First-principles data

Compound  Method  Absorption threshold for vertical transitions at α = 1 μm⁻¹ [eV]  Calculated offset of the absorption onset above the band gap [eV]  Absorption threshold for vertical transitions at α = 10 μm⁻¹ [eV]  α$_{direct}$ at λ = 589 nm [per μm]  Ideal solar conversion efficiency of a 0.5 micron thick PV cell without phonon-assisted absorption [%]
gehlenite (C2AS)  r²SCAN shifted to the HSE06 gap  6.36  0.27  7.37  0.00  0.0